With r²SCAN0, we obtain for 2H delafossite CuAlO2 a cell volume V (8 atoms) of 78.16 Å³. With r²SCAN+rVV10, we obtain for CuSbTeSe in Pnma a conventional cell volume (Z = 4) of 418.2 Å³. With PET-OMAD-S (machine-learned potential), we obtain for CSi4 in Imm2 a unit cell volume (Z = 4) of 307.8 Å³. With MACE-MPA-0 (machine-learned potential), we obtain for Ga12P6BiSb4As in Cm a unit cell volume of 1198 Å³ and a number of formula units Z of 2. With r²SCAN, we obtain for Pb3HgTe4 in Pm a volume of the unit cell of 326.5 Å³ and a number of atoms in the cell of 8. Calculations on NaGaCl4 in P212121 with r²SCAN yield a unit cell volume of 626.4 Å³, a number of formula units Z of 4 and a volume per atom of 26.10 Å³. With r²SCAN+D3(BJ), we obtain for oxammite (C2H10N2O5) a conventional cell volume of 298.7 Å³, a number of formula units Z of 2 and a volume per atom of 7.861 Å³. With PBEsol, we obtain for Ti3Cu4SiGe in P-6 a cell volume of 122.0 Å³ and a number of formula units Z of 1.